[rMS-RPBEl] MnAuIn (space group I4mm) (remark: another spin order may be lower): magnetic moment = 3.94 μB/formula unit
[r2SCAN] MnBaP₂Se₈ (space group P3̄): net moment = 3.0 μB/formula unit
[PBEsol] USSe (space group Pnma): magnetic moment per formula unit = 1.98 μB
[r2SCAN] hexagonal Al₂BaO₄ (space group P6₃): total spin moment = 0.00 μB per formula unit
[LDA+SOC] Cu₆Pt₂Mn (space group C2/m) (remark: not the ground state): magnetic moment = 3.63 μB per formula unit
[r2SCAN] Mn₂LaP₄ (space group I4/mmm): total moment μ_tot = 3.48 μB per formula unit
[r2SCAN] AlTi₂N MAX phase: total spin moment = 0.00 μB/formula unit
[TM] AlFeCu₂ (space group Fm3̄m) (remark: not the ground state): total magnetic moment = 2.77 μB per formula unit
[r2SCAN] NiV2S4 (space group C2/m): total magnetic moment per formula unit = 2.00 μB
[r2SCAN] ZrO2 (space group P-43m): total spin moment per formula unit = 0.00 μB
[r2SCAN] Ge2O3 (space group R-3): total spin moment = 0.00 μB/formula unit
[r2SCAN] half-Heusler MnLiAs: net moment = 0.00 μB/formula unit
[PBEsol] TiTa3Nb2 (space group Cmmm): magnetic moment = 0.00 μB/formula unit
[r2SCAN] NaAgMoO4 (space group Imma): total spin moment = 0.00 μB/formula unit
[r²SCAN+rVV10] AlGaN₂ (space group P3m1): total moment μ_tot = 0.00 μB per formula unit
[r2SCAN] CsPbSn (space group I-42m): net magnetisation per formula unit = 0.00 μB